{"compound": "TaNiAu2 intermetallic", "space_group": "P4mm, #99", "method": "r²SCAN", "ħω_p (intraband, unscreened) [eV]": 5.51, "smallest principal Drude plasma energy ħω_p [eV]": 4.80, "lowest plasmon energy [eV]": 12.03, "−ε1/ε2 at 633 nm": 0.65, "opaque-surface solar absorptance α_sol [%]": 35, "VLT (10 nm film) [%]": 30}
{"compound": "Hf2CN4", "space_group": "P-3m1, #164", "system": "ε_[0001] = +2%, uniaxial", "method": "vdW-DF-cx", "volume [Å^3/atom]": 12.3}
{"compound": "WPd4Au intermetallic", "space_group": "Pmmm, #47", "method": "r²SCAN", "CIE 1976 lightness": 84, "CIELAB red-green coordinate a*": 0.00, "color parameter b*": 1, "CIELAB chroma C*": 1}
{"compound": "Pnma P2O5 (100)/P2/c MgWO4 (110) junction", "method": "r2SCAN+rVV10", "ideal work of separation (W_sep) [J m-2]": 0.51, "shortest distance across the interface [Å]": 2.05, "interface dipole Δ [eV]": -0.41}
{"compound": "Mo2NiPt3 intermetallic", "space_group": "Pmmn, #59", "method": "r²SCAN", "net magnetization [μ_B/atom]": 0.00}
{"compound": "MgZnS2", "space_group": "Pmc21", "system": "Nd on Zn's site", "method": "r2SCAN with HSE06 band edges", "remark": "further charges may be stable", "N_unpaired (excluding 4f, q = +1)": 0.00, "N_unpaired (excluding 4f, q = 0)": 1}
{"compound": "Na6MgBr8", "space_group": "Fm-3m", "method": "r2SCAN+rVV10 shifted to the HSE06 gap", "n∞": 1.70, "electronic part of the relative permittivity (εel)": 2.88, "index of refraction at 589 nm": 1.72, "Abbe number": 37, "direct absorption onset at α = 1 μm⁻¹ [eV]": 5.55, "computed absorption threshold measured from the band-gap energy [eV]": 0.01}
{"compound": "Al3Au2IrZrHf2", "space_group": "Amm2, #38", "method": "r²SCAN", "modulus of rigidity (G) [GPa]": 76.7, "Young modulus [GPa]": 198, "lateral contraction ratio ν": 0.29, "crystallographic density Dx [g/cm³]": 11.5, "B [GPa]": 159, "universal anisotropy": 0.35}